DFT results

- MgK2Si (Cmcm): r2SCAN cell volume V 552.0 Å³, number of formula units Z 4, volume per atom 34.50 Å³
- GaNiMg4 (I422): AM05 unit-cell volume 217.1 Å³, number of atoms in the cell 12
- CuAu2TiSe4 (Pm): r2SCAN+rVV10 cell volume (Z = 10) 1734 Å³
- Li4NaAg3S4 (P-43m): PBE unit cell volume 221.5 Å³, number of atoms in the cell 12
- wurtzite-stannite copper magnesium tin sulfide: r2SCAN unit-cell volume (Z = 2) 330.1 Å³
- NbTiGe4 (F222): PET-OMat-S (machine-learned potential) unit-cell volume (24 atoms) 392.8 Å³
- CdCu2SiSe4 (Pmn21): r2SCAN unit cell volume (16 atoms) 357.9 Å³
- Pb2SCl2 (P-3m1): r2SCAN+rVV10 volume of the unit cell 142.8 Å³, number of atoms in the cell 5
- TaPt3 (Pm-3m): WC unit cell volume (4 atoms) 62.27 Å³
- IrSi2 (Fm-3m): r2SCAN+rVV10 volume of the unit cell (Z = 4) 182.0 Å³, volume per atom 15.17 Å³
- ZrSc4O (C2/c): SevenNet-0 (machine-learned potential) volume of the unit cell 458.1 Å³, number of atoms in the cell 24, volume per atom 19.09 Å³
- bismuth oxyselenide (Bi2O2Se) (I4/mmm): r2SCAN+rVV10 unit-cell volume 183.4 Å³, number of atoms in the cell 10
- Al5As3Se3 (Pmm2): r2SCAN cell volume 265.0 Å³, number of formula units Z 1
- TaNbW (C2/m): r2SCAN unit cell volume (Z = 4) 206.5 Å³, volume per atom 17.21 Å³
- Ba3AgP8F48 (Amm2): HSE06+D3 unit cell volume (Z = 2) 1722 Å³, volume per atom 14.35 Å³
- calcium selenide (CaSe) (P63/mmc): r2SCAN conventional cell volume (Z = 2) 105.9 Å³, volume per atom 26.47 Å³